Computed values

Task: estimate the r²SCAN result for Ga$_2$GeS [I$\bar{4}$2d] (remark: without LO-TO splitting).
Answer: top optical phonon 299 cm⁻¹